compound; symmetry; theory; result
Li3As; P6/mmm; DFT-PBE; "volume of the unit cell 86.90 Å³; number of formula units Z 1"
TaGa2; I41/amd; DFT-r2SCAN; "unit-cell volume 383.0 Å³; number of atoms in the cell 24; volume per atom 15.96 Å³"
cubic CuIn5O8; F-43m; r2SCAN+rVV10; "cell volume V 739.2 Å³; number of formula units Z 4"
monoclinic Pd2CuAu4; C2/m; DFT-r2SCAN; "cell volume V 223.2 Å³; number of atoms in the cell 14"